{"formula": "TiAu", "sg": "P4/mmm", "xc": "DFT (r2SCAN)", "colour CIELAB (L*)": 76, "colour CIELAB (a*)": -3, "colour CIELAB (b*)": 4, "colour CIELAB (C*)": 4}
{"formula": "lithium cadmium borate", "sg": "P-1", "case": "absolute temperature 600 K", "xc": "DFT (r2SCAN)", "lattice thermal conductivity within one 100 nm grain (a) [W/(m K)]": 2.2, "lattice thermal conductivity within one 100 nm grain (b) [W/(m K)]": 2.5, "lattice thermal conductivity within one 100 nm grain (c) [W/(m K)]": 1.8}
{"formula": "Na3DyTm2S6", "sg": "C2/m", "xc": "DFT (r2SCAN)", "hole mass (along b) [m_e]": 0.69, "hole mass (along a) [m_e]": 0.70, "hole mass (normal to the ab plane) [m_e]": 3.5}
{"formula": "Ba2HgBr6", "sg": "P21/c", "xc": "r2SCAN+rVV10", "formation energy [eV/atom]": -1.9}
{"formula": "PbS", "sg": "Pnma", "case": "holes", "xc": "PBEsol on HSE06 bands + SOC", "drift mobility at 300 K (a) [cm²/(V s)]": 56, "drift mobility at 300 K (b) [cm²/(V s)]": 150, "drift mobility at 300 K (c) [cm²/(V s)]": 160}
{"formula": "NaTlNpBr6", "sg": "P-31c", "xc": "r2SCAN+rVV10", "energy above hull [meV/atom]": 22, "cohesive energy [eV/atom]": 3.44, "density [g/cm³]": 4.89}
{"formula": "HfMoN2", "sg": "P-6m2", "case": "-1.5% biaxial strain in the (10-10) plane", "xc": "DFT (LDA)", "density of states within about 0.2 eV of the Fermi level [states/eV per atom]": 0.373}
{"formula": "Heusler TiFe2Sn", "case": "+3.6% shear deformation between [001] and [110]", "xc": "DFT-PBEsol", "lowest optical phonon at the zone centre (negative if imaginary) [cm⁻¹]": 230.8}
{"formula": "C7H6MnN4O2", "sg": "P21/c", "xc": "hybrid DFT (HSE06)", "calculated least direct gap [eV]": 3.60}
{"formula": "CuSc2(P2O7)2", "sg": "P21/c", "xc": "r2SCAN+U", "energy above hull [meV/atom]": 0.0, "density [g/cm³]": 2.87}
{"formula": "A-type lanthanum(III) oxide", "case": "O self-interstitial next to an Al atom occupying a La lattice site", "xc": "PBE0", "remark": "the host may rearrange around Al_La–O_i(+2); the host may rearrange around O_i(+2)", "binding energy (positive if they attract) (Al_La(0) + O_i(+2) → Al_La–O_i(+2)) [eV]": 0.48}
{"formula": "Ag2HgGeSeS3", "sg": "Cm", "xc": "hybrid DFT (HSE06)", "calculated band gap [eV]": 1.0}
{"formula": "Li2Si13C13", "sg": "R3m", "xc": "DFT-PBEsol", "volume [Å³/atom]": 11}
{"formula": "SrNi4O8", "sg": "R-3m", "xc": "rMS-RPBEl", "net magnetic moment [μB/atom]": 0.1}
{"formula": "Al2O3", "sg": "R-3c", "case": "Ca migration by the interstitial mechanism, corundum, charge +2", "xc": "DFT (r2SCAN)", "migration barrier (in all three dimensions) [eV]": 3.19}
{"formula": "La2RhAu(001) surface", "sg": "Amm2", "case": "outermost layer La, subsurface Au", "xc": "DFT (r2SCAN)", "work function [eV]": 2.5}
{"formula": "W2Rh9Pt", "sg": "P4/mmm", "xc": "DFT (r2SCAN)", "interband ε2 (3 eV)": 26, "interband ε2 (5 eV)": 6.9}
{"formula": "RaSeO3", "sg": "P21/m", "xc": "DFT (r2SCAN)", "field gradient Vzz (Ra) [×10²¹ V/m²]": -13.4, "field gradient's asymmetry (Ra)": 0.21, "field gradient Vzz (Se) [×10²¹ V/m²]": -34.3, "field gradient's asymmetry (Se)": 0.03}
{"formula": "SbAs3", "sg": "Cm", "xc": "r2SCAN+rVV10", "volume [Å³/atom]": 26}
{"formula": "RbK3Na4S4", "sg": "I4mm", "xc": "DFT-PBEsol", "lowest optical phonon at the zone centre (negative if imaginary) [cm⁻¹]": 69.02, "mean electronic relative permittivity": 3.618, "long-wavelength refractive index (mean over directions)": 1.902, "birefringence (extraordinary less ordinary index)": 0.006}
{"formula": "InGeSe3", "sg": "P-31m", "xc": "r2SCAN + SOC", "remark": "The undoped crystal's own electrons and holes change the coefficient by 10 μV/K or more up to 10¹⁸ per cm³ at 900 K, and the second set's often at heavier doping and lower temperature too. Those values hang on the gap, and on giving electrons and holes the same relaxation time. r2SCAN usually makes a gap too narrow. HSE06 gives these bands a gap of 1.38 eV", "undoped Seebeck coefficient with scattering by density of states (600 K) [μV/K]": -836, "undoped Seebeck coefficient with scattering by density of states (900 K) [μV/K]": -545}
{"formula": "LaAl3C3", "sg": "Pnma", "xc": "DFT (r2SCAN)", "shear modulus [GPa]": 120, "Young's modulus [GPa]": 283}
{"formula": "Cr2AlB", "sg": "P63/mmc", "case": "uniaxial [11-20] strain of +0.8%", "xc": "SevenNet-0 (machine-learned potential)", "volume [Å³/atom]": 11}
{"formula": "SrLaCu2Sb2", "sg": "P-3m1", "xc": "r2SCAN+rVV10", "states at Fermi level with spin-orbit coupling [per eV per atom]": 0.38}